r2SCAN predicts that SrPd4Cu2Ga in R-3m, no. 166 has an ωp of 4.07 eV, a root-mean-square Fermi velocity of 6.32 ×10⁵ m/s, a ρ·λ of 19.7 ×10⁻¹⁶ Ω m², a lowest plasma frequency ωp of 3.03 eV, a ħω_p (max) of 4.50 eV and a ρ × λ (best axis) of 16.7 ×10⁻¹⁶ Ω m². r2SCAN gives NbNiZn in P-62m an ωp of 3.79 eV, a root-mean-square Fermi velocity of 4.06 ×10⁵ m/s, a ρ·λ of 15.0 ×10⁻¹⁶ Ω m², a lowest plasma frequency ωp of 1.59 eV, a ħω_p (max) of 6.17 eV and a ρ × λ (best axis) of 6.20 ×10⁻¹⁶ Ω m². r2SCAN predicts that La4GeSi3 in Pmm2 has an ωp of 2.81 eV, a root-mean-square Fermi velocity of 4.07 ×10⁵ m/s, a ρ·λ of 26.1 ×10⁻¹⁶ Ω m², a lowest plasma frequency ωp of 1.78 eV, a ħω_p (max) of 3.88 eV and a ρ × λ (best axis) of 14.4 ×10⁻¹⁶ Ω m². r2SCAN predicts that Pt5GaSi in P4/mmm, no. 123 has an ωp of 4.39 eV, a root-mean-square Fermi velocity of 4.99 ×10⁵ m/s, a ρ·λ of 13.9 ×10⁻¹⁶ Ω m², a lowest plasma frequency ωp of 4.26 eV, a ħω_p (max) of 4.46 eV and a ρ × λ (best axis) of 13.7 ×10⁻¹⁶ Ω m². r2SCAN gives Rh2NbSi in P4/mmm an ωp of 5.09 eV, a root-mean-square Fermi velocity of 5.74 ×10⁵ m/s, a ρ·λ of 13.2 ×10⁻¹⁶ Ω m², a lowest plasma frequency ωp of 4.54 eV, a ħω_p (max) of 5.34 eV and a ρ × λ (best axis) of 11.8 ×10⁻¹⁶ Ω m². r2SCAN gives Sr8Pd3Ag2 in Cmmm, no. 65 an ωp of 2.60 eV, a root-mean-square Fermi velocity of 4.25 ×10⁵ m/s, a ρ·λ of 34.2 ×10⁻¹⁶ Ω m², a lowest plasma frequency ωp of 2.43 eV, a ħω_p (max) of 2.86 eV and a ρ × λ (best axis) of 29.1 ×10⁻¹⁶ Ω m². r2SCAN predicts that Mg2Cu3Ge2 in C2/m, no. 12 has an ωp of 5.36 eV, a root-mean-square Fermi velocity of 7.73 ×10⁵ m/s, a ρ·λ of 14.3 ×10⁻¹⁶ Ω m², a lowest plasma frequency ωp of 4.66 eV, a ħω_p (max) of 5.94 eV and a ρ × λ (best axis) of 11.4 ×10⁻¹⁶ Ω m². r2SCAN predicts that Sc3RhGa3Sn2 in P-62m, no. 189 has an ωp of 2.91 eV, a root-mean-square Fermi velocity of 4.75 ×10⁵ m/s, a ρ·λ of 28.2 ×10⁻¹⁶ Ω m², a lowest plasma frequency ωp of 2.89 eV, a ħω_p (max) of 2.96 eV and a ρ × λ (best axis) of 24.3 ×10⁻¹⁶ Ω m². r2SCAN predicts that Ba4Ag in Fdd2, no. 43 has an ωp of 1.38 eV, a root-mean-square Fermi velocity of 2.40 ×10⁵ m/s, a ρ·λ of 68.8 ×10⁻¹⁶ Ω m², a lowest plasma frequency ωp of 1.17 eV, a ħω_p (max) of 1.71 eV and a ρ × λ (best axis) of 47.1 ×10⁻¹⁶ Ω m². r2SCAN predicts that Ir3B2 in Fdd2, no. 43 has an ωp of 3.95 eV, a root-mean-square Fermi velocity of 3.38 ×10⁵ m/s, a ρ·λ of 13.0 ×10⁻¹⁶ Ω m², a lowest plasma frequency ωp of 3.27 eV, a ħω_p (max) of 4.61 eV and a ρ × λ (best axis) of 11.2 ×10⁻¹⁶ Ω m². r2SCAN predicts that Sc2Fe6Ge3 in P-62m, no. 189 has an ωp of 1.84 eV, a root-mean-square Fermi velocity of 1.83 ×10⁵ m/s, a ρ·λ of 28.8 ×10⁻¹⁶ Ω m², a lowest plasma frequency ωp of 1.52 eV, a ħω_p (max) of 2.35 eV and a ρ × λ (best axis) of 18.4 ×10⁻¹⁶ Ω m². r2SCAN predicts that CrFe2Pd9 in P4/mmm, no. 123 has an ωp of 4.22 eV, a root-mean-square Fermi velocity of 3.55 ×10⁵ m/s, a ρ·λ of 13.3 ×10⁻¹⁶ Ω m², a lowest plasma frequency ωp of 3.93 eV, a ħω_p (max) of 4.36 eV and a ρ × λ (best axis) of 11.9 ×10⁻¹⁶ Ω m².